1. SmNbO4 [C2/c], at 600 K: r²SCAN phonon thermal conductivity (κ_ph) 2.3 W/(m·K), isotopically pure lattice thermal conductivity 2.3 W/(m·K), lattice thermal conductivity of a polycrystal with 100 nm grains 2.1 W/(m·K), lattice heat diffusivity 0.78 mm²/s, constant-volume heat capacity 2.96 MJ/(m³ K), specific-heat-weighted anharmonic phonon linewidth in percent of frequency 5.6
2. ordered Rb0.5Li0.5LaSe2 [Cmcm], calculated at 600 K: r²SCAN+rVV10 phonon thermal conductivity along the a axis 1.2 W/(m·K), lattice thermal conductivity κ_l in the b direction 0.70 W/(m·K), c-axis lattice thermal conductivity 0.78 W/(m·K)
3. CsCeCuS3 [Cmcm], calculated at 300 K: r²SCAN+rVV10 phonon thermal conductivity along the a axis 3.2 W/(m·K), lattice thermal conductivity κ_l in the b direction 1.1 W/(m·K), c-axis lattice thermal conductivity 2.6 W/(m·K)
4. EuHCl [P4/nmm], calculated at 600 K: r²SCAN phonon thermal conductivity (κ_ph) 1.6 W/(m·K), isotopically pure lattice thermal conductivity 1.6 W/(m·K), lattice thermal conductivity of a polycrystal with 100 nm grains 1.3 W/(m·K), lattice heat diffusivity 0.78 mm²/s, constant-volume heat capacity 1.99 MJ/(m³ K), specific-heat-weighted anharmonic phonon linewidth in percent of frequency 7.9
5. NiCo2F6 [P42/mnm], at 600 K: r²SCAN+U phonon thermal conductivity along the a axis 4.2 W/(m·K), lattice thermal conductivity κ_l in the b direction 4.2 W/(m·K), c-axis lattice thermal conductivity 6.9 W/(m·K)
6. BaFe2Se3 [Pm], at 300 K: r²SCAN+rVV10 phonon thermal conductivity along the a axis 0.30 W/(m·K), lattice thermal conductivity κ_l in the b direction 0.81 W/(m·K), c-axis lattice thermal conductivity 0.34 W/(m·K)
7. K2YbMgBi2 [P-4m2], calculated at 300 K: r²SCAN+rVV10 phonon thermal conductivity along the a axis 1.9 W/(m·K), lattice thermal conductivity κ_l in the b direction 1.9 W/(m·K), c-axis lattice thermal conductivity 0.94 W/(m·K)
8. CoFeAlO4 [P4_122], calculated at 600 K: r²SCAN+U phonon thermal conductivity along the a axis 8.1 W/(m·K), lattice thermal conductivity κ_l in the b direction 8.1 W/(m·K), c-axis lattice thermal conductivity 9.0 W/(m·K)
9. Pt3In2 [P63/mmc], at 300 K: r²SCAN (remark: metallic, and in good metals electrons carry most of the heat; the lattice part leaves out scattering by electrons, so may be too high) phonon thermal conductivity along the a axis 2.7 W/(m·K), lattice thermal conductivity κ_l in the b direction 2.7 W/(m·K), c-axis lattice thermal conductivity 1.9 W/(m·K)
10. KAuO [I4/mmm], calculated at 300 K: r²SCAN phonon thermal conductivity along the a axis 2.2 W/(m·K), lattice thermal conductivity κ_l in the b direction 2.2 W/(m·K), c-axis lattice thermal conductivity 2.3 W/(m·K)
11. CuRhSnSe4 [Imma], at 600 K: r²SCAN phonon thermal conductivity along the a axis 2.2 W/(m·K), lattice thermal conductivity κ_l in the b direction 2.5 W/(m·K), c-axis lattice thermal conductivity 2.3 W/(m·K)
12. La4Co3MnO12 [P-1], calculated at 300 K: r²SCAN+U phonon thermal conductivity along the a axis 4.4 W/(m·K), lattice thermal conductivity κ_l in the b direction 3.9 W/(m·K), c-axis lattice thermal conductivity 3.3 W/(m·K)